Calculated properties

With SevenNet-l3i5 (machine-learned potential), we obtain for ScGa₃N₃As [No. 156] a lowest zone-center optical phonon frequency (negative if imaginary) of 43.91 1/cm. With r2SCAN+rVV10, we obtain for Sn₂OBr₂ [No. 12] a lowest zone-center optical phonon frequency (negative if imaginary) of 38.45 1/cm.